DFT results

| formula | space group | method | remark | result |
|---|---|---|---|---|
| AlZnAg3Mg | Cmcm, orthorhombic | r2SCAN | - | reflectivity (450 nm) 67 %; reflectivity (550 nm) 70 %; reflectivity (633 nm) 72 %; reflectivity (650 nm) 73 % |
| Pd3SrP | P4/nmm, tetragonal | r2SCAN | - | reflectivity (450 nm) 45 %; reflectivity (550 nm) 50 %; reflectivity (633 nm) 49 %; reflectivity (650 nm) 49 % |
| Ga2Au7Ag2 | Immm, orthorhombic | r2SCAN | - | bulk modulus 122 GPa |
| AlHg2KTe4(101) surface | I222, orthorhombic | r2SCAN | - | surface energy γ 0.15 J/m2 |
| Co23Hf6 | Fm-3m, cubic | r2SCAN+DMFT at 600 K with a fixed double counting | - | magnetic-ion share of the DMFT DOS at the gap edge where that share is smaller (0 if gapless or if a wide band sets the gap) 0.00 %; DMFT lasting moment m averaged over the Co sites 0.41 Bohr magnetons |
| GeSb2Se4 | R3m | r2SCAN + spin-orbit coupling | The undoped crystal's own electrons and holes change the coefficient by 10 μV/K or more up to 10¹⁹ per cm³ at 300 K, up to 10²⁰ at 600 K and up to 10²⁰ at 900 K, and the second set's often at heavier doping and lower temperature too. Those values, of which some even have their sign reversed, hang on the gap, and on giving electrons and holes the same relaxation time. r2SCAN usually makes a gap too narrow. HSE06 gives these bands a gap of 0.08 eV | ratio of a-axis electrical conductivity to relaxation time at 300 K without doping 1.4 ×10¹⁸ per Ω m s; ratio of a-axis electrical conductivity to relaxation time at 600 K without doping 4.0 ×10¹⁸ per Ω m s; ratio of a-axis electrical conductivity to relaxation time at 900 K without doping 7.7 ×10¹⁸ per Ω m s; intrinsic c-axis conductivity normalised by the relaxation time τ at 300 K 0.45 ×10¹⁸ per Ω m s; intrinsic c-axis conductivity normalised by the relaxation time τ at 600 K 1.3 ×10¹⁸ per Ω m s; intrinsic c-axis conductivity normalised by the relaxation time τ at 900 K 3.2 ×10¹⁸ per Ω m s |
| Rh5WMg2B2 | P4/mbm, tetragonal | r2SCAN | - | imaginary dielectric function ε2 (interband only) at 3 eV 17; imaginary dielectric function ε2 (interband only) at 5 eV 9.0 |
| SnTiO3 | I4/m, tetragonal | r2SCAN+rVV10 | - | ΔEf -2.56 eV atom⁻¹ |